Q: What does r2SCAN give for InMo$_6$Se$_8$ Chevrel phase?
A: The (ρλ)_max (worst transport axis) is 45.2 ×10⁻¹⁶ Ω m².